Simulation summary

compound, symmetry, theory, result
Ag12Ga6Sn, R-3, DFT-r2SCAN, mean Bader basin volume V_Bader of Ag 17.8 Å3; mean Bader basin volume V_Bader of Ga 16.2 Å3; mean Bader basin volume V_Bader of Sn 20.1 Å3
In₂LaY₂, P4/mbm, DFT-r2SCAN, mean Bader basin volume V_Bader of La 32.5 Å3; mean Bader basin volume V_Bader of Y 20.4 Å3; mean Bader basin volume V_Bader of In 38.1 Å3
Ag₅La₄Sr, P4/mmm, DFT-r2SCAN, mean Bader basin volume V_Bader of Sr 21.7 Å3; mean Bader basin volume V_Bader of La 24.9 Å3; mean Bader basin volume V_Bader of Ag 32.1 Å3
Na3GdBr3Cl3, R3, r2SCAN+rVV10, mean Bader basin volume V_Bader of Na 9.4 Å3; mean Bader basin volume V_Bader of Gd 16.7 Å3; mean Bader basin volume V_Bader of Br 40.9 Å3; mean Bader basin volume V_Bader of Cl 35.8 Å3
Bi₂K₃S₆Y, C2/m, r2SCAN+rVV10, mean Bader basin volume V_Bader of K 20.8 Å3; mean Bader basin volume V_Bader of Y 14.7 Å3; mean Bader basin volume V_Bader of Bi 22.0 Å3; mean Bader basin volume V_Bader of S 32.6 Å3
Ge₂O₇Pb₂Rb₂, P3̄m1, DFT-r2SCAN, mean Bader basin volume V_Bader of Rb 25.1 Å3; mean Bader basin volume V_Bader of Pb 28.3 Å3; mean Bader basin volume V_Bader of Ge 8.2 Å3; mean Bader basin volume V_Bader of O 16.9 Å3
Au₅Pd₆Zn, Cmmm, DFT-r2SCAN, mean Bader basin volume V_Bader of Pd 15.4 Å3; mean Bader basin volume V_Bader of Au 17.5 Å3; mean Bader basin volume V_Bader of Zn 11.5 Å3
Mg(HSeO3)2·4H2O, C2/c, r2SCAN+rVV10, mean Bader basin volume V_Bader of Mg 4.6 Å3; mean Bader basin volume V_Bader of H 1.6 Å3; mean Bader basin volume V_Bader of Se 17.5 Å3; mean Bader basin volume V_Bader of O 17.3 Å3
CoPd, Cmmm, DFT-r2SCAN, mean Bader basin volume V_Bader of Co 10.8 Å3; mean Bader basin volume V_Bader of Pd 15.7 Å3
In₃MgY₂, Fmmm, DFT-r2SCAN, mean Bader basin volume V_Bader of Y 19.1 Å3; mean Bader basin volume V_Bader of Mg 8.5 Å3; mean Bader basin volume V_Bader of In 34.5 Å3
FeMn₃Sc₂, Cmcm, DFT-r2SCAN, mean Bader basin volume V_Bader of Sc 11.8 Å3; mean Bader basin volume V_Bader of Mn 17.8 Å3; mean Bader basin volume V_Bader of Fe 18.7 Å3
Ca2MnVO7, Cm, r2SCAN+U, mean Bader basin volume V_Bader of Ca 12.5 Å3; mean Bader basin volume V_Bader of Mn 7.6 Å3; mean Bader basin volume V_Bader of V 7.5 Å3; mean Bader basin volume V_Bader of O 17.1 Å3
BrO₃TiY, C2/m, DFT-r2SCAN, mean Bader basin volume V_Bader of Y 13.3 Å3; mean Bader basin volume V_Bader of Ti 7.1 Å3; mean Bader basin volume V_Bader of O 13.9 Å3; mean Bader basin volume V_Bader of Br 32.4 Å3
Al₅Cu₆La, Fddd, DFT-r2SCAN, mean Bader basin volume V_Bader of La 21.2 Å3; mean Bader basin volume V_Bader of Cu 17.2 Å3; mean Bader basin volume V_Bader of Al 10.7 Å3
Al₂Cl₈Pd, P2₁/c, r2SCAN+rVV10, mean Bader basin volume V_Bader of Pd 18.2 Å3; mean Bader basin volume V_Bader of Al 4.6 Å3; mean Bader basin volume V_Bader of Cl 32.6 Å3
Li₁₁P₅Ti, Cm, DFT-r2SCAN, mean Bader basin volume V_Bader of Li 3.7 Å3; mean Bader basin volume V_Bader of Ti 11.5 Å3; mean Bader basin volume V_Bader of P 41.8 Å3